{"formula": "Co3Mn2Pt3", "sg": "P-4m2, #115", "xc": "revTPSS", "remark": "another spin order may be lower", "magnetic moment [μB per formula unit]": 12.76}
{"formula": "RbMnH4", "sg": "C2/m", "xc": "r²SCAN", "magnetic moment [μB per formula unit]": 3.0}
{"formula": "IrNNa2", "sg": "Immm, #71", "xc": "r²SCAN", "magnetic moment [μB per formula unit]": 0.00}
{"formula": "CsGaSe3", "sg": "P2_1/c, #14", "xc": "r²SCAN+rVV10", "magnetic moment [μB per formula unit]": 0.00}
{"formula": "Mg2NI", "sg": "P21/c", "xc": "r²SCAN", "magnetic moment [μB per formula unit]": 0.00}
{"formula": "Ag7Ir3", "sg": "Cmmm, #65", "xc": "r²SCAN", "magnetic moment [μB per formula unit]": 0.00}
{"formula": "Cl6Cs2FeTl", "sg": "Fm-3m, #225", "xc": "r²SCAN+rVV10", "magnetic moment [μB per formula unit]": 0.00}
{"formula": "In2STe", "sg": "R-3m, #166", "xc": "r²SCAN", "magnetic moment [μB per formula unit]": 0.00}